DFT results

* beryl (Be3Al2Si6O18): DFT (r2SCAN) volume of the unit cell 677.4 Å³, number of formula units Z 2, volume per atom 11.68 Å³
* Al2Zn2Ca (space group I4/mmm): DFT-PBEsol unit cell volume 186.9 Å³, number of formula units Z 2
* Pd7As2Te (space group I4/mmm): DFT (r2SCAN) conventional cell volume (Z = 2) 336.4 Å³
* rutile-type tungsten(IV) oxide: PET-OMAD-S (machine-learned potential) cell volume 65.88 Å³, number of formula units Z 2, volume per atom 10.98 Å³
* Cs2CuSbBr6 (space group R3m): HSEsol unit cell volume (hexagonal axes, Z = 3) 1062 Å³
* rock-salt neodymium monosulfide: DFT-PBE cell volume 193.4 Å³, number of formula units Z 4
* Zr4ZnSb (space group P4/mcc): DFT (r2SCAN) unit cell volume (12 atoms) 257.5 Å³
* BeO (space group P63/m): PET-OMAD-S (machine-learned potential) conventional cell volume (Z = 6) 97.78 Å³